{"formula": "tetragonal Mg₂TeSe", "sg": "P4/mmm, no. 123", "xc": "PET-MAD-S 1.6 (machine-learned potential)", "ΔE_mix vs. Fm3̄m MgSe and Fm3̄m MgTe [meV/atom]": 59.04}